phonons alone in r²SCAN, at 300 K run on orthorhombic ZrGe (No. 62) finished: r2SCAN electron mean free path at 300 K, including any spin-orbit correction = 17.0 nm, phonon-limited electrical resistivity at 300 K (r2SCAN, including any spin-orbit correction) = 27.09 μΩ-cm